Compound & Space group & Functional & Remark & Result \\
\hline
CoTaBP glass (atomic ratio Co:Ta:B:P = 59:8:26:7) & - & r2SCAN meta-GGA & a learned potential made the glass & density 9.094 g/cm³; formation energy -0.121 eV/atom \\
LiAsTeO6 & P-31c & r2SCAN meta-GGA & - & density 5.05 g/cm³; energy above competing phases -7 meV/atom; cohesive energy 4.01 eV/atom \\
Rh$_{3}$CuAl$_{4}$ & P4/mmm & r2SCAN meta-GGA & - & density 7.588 g/cm³; mean distance to the nearest neighbour 2.572 Å; lattice constant a 2.962 Å; lattice constant c 11.98 Å; mean distance from the Cu site to its 8 nearest neighbours 2.562 Å \\
Cu2CdSiSeS3 & Cm & r2SCAN meta-GGA & - & density 4.63 g/cm³; energy above competing phases 14 meV/atom; cohesive energy 3.71 eV/atom \\